BaSiAs2 in I-42d, at 600 K; r2SCAN+rVV10; lattice thermal conductivity along the a axis within a single 100 nm grain: 0.93 W/(m·K); b-axis κ<sub>ph</sub> within one 100 nm crystallite: 0.93 W/(m·K); grain-interior phonon thermal conductivity parallel to c at 100 nm grain size: 0.49 W/(m·K)
tetragonal InGaN<sub>2</sub> in I-42d, antisite N on the In sublattice, in equilibrium with the phases into which the crystal would decompose; r2SCAN with HSE06 band edges; defect formation energy at mid-gap: 6.20 eV
monoclinic Cs<sub>3</sub>AcBi<sub>2</sub>Se<sub>6</sub> in C2/m; r2SCAN shifted to the HSE06 gap+SOC; computed absorption onset energy minus bandgap: 0.11 eV; direct absorption onset at α = 10 μm⁻¹: 2.32 eV; coefficient of direct absorption for 589 nm light: 0.34 per μm; maximum theoretical PV efficiency for a 0.5-micrometer-thick absorber (direct absorption only): 18.8 %
YCu2InO4 in P-3m1; DFT-r2SCAN; electronic dielectric constant: 4.88; ionic part of the relative permittivity: 4.40; refractive index n: 2.21; birefringence magnitude: 0.179; below-gap reflectance: 0.142; electronic polarizability α<sub>e</sub>: 15.6 Å³ per formula unit
triclinic Sb<sub>2</sub>(HPO<sub>3</sub>)<sub>3</sub> in P-1; DFT-HSE06; computed electronic band gap: 5.22 eV
TeO3 in R-3c; derived from diffusion Monte Carlo on cohesion (with LDA's fixed nodes) and from the RPA on formation and cohesion (on r2SCAN's orbitals); RPA underestimation of the cohesive energy: -0.10 eV per atom
cubic Ba<sub>2</sub>ZnPtO<sub>6</sub> in Fm-3m; DFT-r2SCAN; DOS(E<sub>F</sub>): 0.31 per eV per atom
triclinic Mg<sub>2</sub>InMoO<sub>6</sub> in P1; r2SCAN+U; net spin moment: 0.10 μ_B/atom
cubic Co<sub>2</sub>Si in Fm-3m, +1% biaxial strain in the (001) plane; DFT-r2SCAN; lowest ω<sub>opt</sub>(Γ) (< 0 if imaginary): 229.6 cm^-1
monoclinic AgAuGeO<sub>2</sub> in C2/c; SevenNet-l3i5 (machine-learned potential); formation energy from the elements: -0.51 eV per atom
rhombohedral Sr<sub>2</sub>AuAl<sub>6</sub>Si<sub>4</sub> in R-3m; DFT-r2SCAN; incompressibility: 71 GPa
orthorhombic Sc<sub>2</sub>NbN<sub>3</sub> in Pnma; DFT-r2SCAN; imaginary part of the dielectric constant due to interband transitions at 0.5 eV: 24; imaginary part of the dielectric constant due to interband transitions at 0.75 eV: 24; imaginary part of the dielectric constant due to interband transitions at 1 eV: 28; imaginary part of the dielectric constant due to interband transitions at 1.25 eV: 12; imaginary part of the dielectric constant due to interband transitions at 1.5 eV: 6.2; imaginary part of the dielectric constant due to interband transitions at 2 eV: 2.5
monoclinic IrCuZn in C2/m; DFT-r2SCAN; elastic modulus c<sub>44</sub>: 87.4 GPa; elastic modulus c<sub>55</sub>: 53.8 GPa; elastic modulus c<sub>66</sub>: 88.9 GPa; elastic modulus c<sub>15</sub>: 25.6 GPa; elastic modulus c<sub>25</sub>: -3.6 GPa; elastic modulus c<sub>35</sub>: -43.4 GPa
NbVTe2Cl6O2F8 in Cm; r2SCAN+rVV10; mean atomic volume: 18.9 Å³/atom
Ru5ZnSi4 in P4/mmm; DFT-HSE06; computed electronic band gap: 0.00 eV
Ba3P4 in Fdd2; r2SCAN+rVV10 (remark: without LO-TO splitting); highest-frequency Γ mode without LO–TO splitting: 399 cm^-1
Hf1 Mg1 P2 in R-3m; DFT-HSE06; computed electronic band gap: 0.00 eV
monoclinic Ca<sub>5</sub>SeS<sub>4</sub> in C2/m, vacant Se site, in the growth that favours it most; r2SCAN with HSE06 band edges (remark: further charges may be stable); defect formation energy at mid-gap: -0.62 eV
orthorhombic Au<sub>2</sub>Zn in Immm; DFT-r2SCAN; unscreened Drude plasma energy: 8.76 eV; lowest bare plasma energy over all polarisations: 8.55 eV; plasmonic quality factor −ε<sub>1</sub>/ε<sub>2</sub> at 633 nm: 2.0; total solar absorptance of an opaque surface: 19 %; VLT (10 nm film): 38 %; hyperbolic bandwidth: 0.00 eV
triclinic LiEuAs<sub>2</sub>O<sub>7</sub> in P1; DFT-r2SCAN; saturation magnetic polarisation J<sub>s</sub>: 0.44 T
rhombohedral Sn<sub>3</sub>As<sub>2</sub>Te<sub>2</sub>S<sub>4</sub> in R-3m; r2SCAN+rVV10; As-site V<sub>zz</sub>: -1.76 ×10²¹ V/m²; electric field gradient asymmetry η at the arsenic nucleus: 0.00; magnitude of C<sub>Q</sub>(As): 13.2 MHz; highest NQR transition frequency for As: 6.61 MHz; Te-site V<sub>zz</sub>: -10.1 ×10²¹ V/m²; electric field gradient asymmetry η at the tellurium nucleus: 0.00
tetragonal Rh<sub>3</sub>IrZn<sub>4</sub> in P4/mmm; DFT-r2SCAN; average QTAIM charge of Rh: -0.45 e; average QTAIM charge of Ir: -0.65 e; average QTAIM charge of Zn: 0.50 e
orthorhombic Ce<sub>4</sub>O<sub>3</sub>Cl<sub>4</sub> in Pmm2; r2SCAN+U; mean Bader atomic volume of cerium: 20.6 Å3; mean Bader atomic volume of oxygen: 12.7 Å3; mean Bader atomic volume of chlorine: 26.0 Å3
KPbO2 in P-1; DFT-r2SCAN; average QTAIM charge of K: 0.83 e; average QTAIM charge of Pb: 1.59 e; average QTAIM charge of O: -1.21 e
monoclinic MgP<sub>4</sub> in P2<sub>1</sub>/c, at 10 GPa; DFT-PBEsol; lowest ω<sub>opt</sub>(Γ) (< 0 if imaginary): 108.7 cm^-1
Cr1 O6 V1 Zr1 in P4_2nm; r2SCAN+SOC; orbital moment of Cr for c-axis magnetisation: -0.028 μ_B; orbital moment of V for c-axis magnetisation: -0.005 μ_B; orbital moment of Cr for a-axis magnetisation: -0.027 μ_B; orbital moment of V for a-axis magnetisation: -0.005 μ_B
orthorhombic CrMnPt<sub>2</sub> in Pmmm; DFT-r2SCAN; computed electronic band gap: 0.00 eV
cubic BAs; DFT-r2SCAN; frequency of the highest optical mode at Γ in the computed cell: 696.9 cm^-1
trigonal FeCo<sub>3</sub>Ga<sub>2</sub> in P-3m1; DFT-r2SCAN; slope of ln(magnetic moment) vs. ln(volume): 0.89; K: 187 GPa
zinc-blende SiGe, C at the Si position complexed with P at the Ge position, an ordered alloy; DFT-r2SCAN (remark: C_Si–P_Ge(+1) can rearrange into a lower defect); E(d = 4.6 Å) − E(nearest pair) for q = +1 (lowest found): -0.51 eV
post-perovskite MgSiO<sub>3</sub>, +3.38% shear strain between [010] and [100]; DFT-HSE06; computed electronic band gap: 7.09 eV [expt.: unstrained MgSiO3 (enstatite, Pbca): band gap = 8.8 eV (300 K, normal-incidence specular reflectance)]
Ni3AuC in Pm-3m, B substituting for C, 1 in 7; DFT-PBEsol; density of states within about 0.4 eV of the Fermi energy: 0.856 states/eV per atom; total spin moment per cell: 0.000 μ_B; maximum atom-resolved spin moment: 0.000 μ_B